Calculations on monoclinic ordered Zr₀.₂₅Hf₀.₇₅Si₀.₇₅Ge₀.₂₅ (Pm) with HSEsol yield a density of electronic states g(E) within roughly 0.2 eV on either side of the Fermi level of 0.213 states/eV per atom.

Calculations on SrAuSn2 (Cmcm) with r2SCAN meta-GGA yield a closest Au–Sn contact distance of 2.67 Å and a closest Sr–Au contact distance of 3.55 Å.

Calculations on CuCr2O4 (I41/amd) with r2SCAN+U yield a modulus of elasticity in shear of 83 GPa and a Young's modulus (Y) of 218 GPa.

Calculations on Hf3Zr3FeSe2 (P-62m) (1 + 1 superlattice) with HSE12 yield a volume of 18.9 Å3/atom.

Calculations on orthorhombic RhRu₂YB₂ (Cmmm) with r2SCAN meta-GGA yield an Y 4d partial density of states at the Fermi level per eV per Y atom of 0.39, a Ru 4d partial density of states at the Fermi level per eV per Ru atom of 0.91, a Rh 4d partial density of states at the Fermi level per eV per Rh atom of 0.48 and a B 2p partial density of states at the Fermi level per eV per B atom of 0.13.

With r2SCAN meta-GGA, we obtain for tetragonal InBa₂O₄ (I4/mmm) an unscreened plasma energy of the conduction electrons of 1.56 eV, a minimum principal-axis bare plasma energy ħω_p,min of 0.88 eV, a lowest volume plasmon energy E_p of 1.65 eV, an optical transparency window width ΔE above the plasmon of 0.00 eV, a −ε_1/ε_2 at 633 nm of 0.35 and an opaque-surface solar absorptance α_sol of 74 %.

Calculations on a N_O-Si_Ge pair in α-quartz germania (P3₁21) with PBE0 (remark: the host may rearrange around N_O–Si_Ge(+2)) yield a (2+/+) defect level above the top of the valence band of 1.49 eV.

With HSE06 hybrid DFT, we obtain for CsRb4I5 (R-3m) a theoretical VBM–CBM gap of 4.92 eV.

With r2SCAN meta-GGA, we obtain for the (001) face of tetragonal FeAl₃ (iron trialuminide) (P4₂/mnm) (top layer Al, then FeAl) an outward displacement of the outermost Al atoms relative to the slab centre of -0.20 Å.

With r2SCAN meta-GGA, we obtain for tetragonal PdNiLaSbAs (P4/nmm) a N(E_F) of 0.36 per eV per atom.

With r2SCAN meta-GGA, we obtain for orthorhombic GaZn₄Au (Imma) an Au 5d partial density of states at the Fermi level per eV per Au atom of 0.046, a Zn 3d partial density of states at the Fermi level per eV per Zn atom of 0.008, a Ga 4s partial density of states at the Fermi level per eV per Ga atom of 0.062 and a Ga 4p partial density of states at the Fermi level per eV per Ga atom of 0.46.

With r2SCAN+SOC, we obtain for LiSr2Ge3 (Fmmm) (remark: The undoped crystal's own electrons and holes change the coefficient by 10 μV/K or more up to 10²⁰ per cm³ at 300 K, up to 10²¹ at 600 K and up to 10²¹ at 900 K, and the second set's often at heavier doping and lower temperature too. Those values, of which some even have their sign reversed, hang on the overlap, and on giving electrons and holes the same relaxation time. r2SCAN can close a real gap. HSE06 gives these bands no gap) a ratio of electrical conductivity to relaxation time at 300 K without doping of 36 ×10¹⁸ per Ω m s, a ratio of electrical conductivity to relaxation time at 600 K without doping of 38 ×10¹⁸ per Ω m s and a ratio of electrical conductivity to relaxation time at 900 K without doping of 41 ×10¹⁸ per Ω m s.

Calculations on tetragonal Al₂Ir₂Mg (P4/mbm) with r2SCAN meta-GGA yield an average Bader charge of Mg of 1.61 e, an average Bader charge of Ir of -2.88 e and an average Bader charge of Al of 2.08 e.

With r2SCAN meta-GGA, we obtain for orthorhombic VBa₂N₃ (Cmce) (temperature: 600 K) a phonon frequency below which 50% of the heat is carried of 60 cm^-1 and a phonon frequency below which 90% of the heat is carried of 431 cm^-1.

With r2SCAN meta-GGA, we obtain for orthorhombic AlY₃Ge₂ (Pnma) a volume of 23.6 Å3/atom.

Calculations on neutral V_Cd (site 1 of 4) in rhombohedral Zn₃Cd₄S₆Se (R3m) (42-atom simulation cell, with respect to the elemental phases) with r2SCAN meta-GGA yield a ΔE_f of 4.28 eV.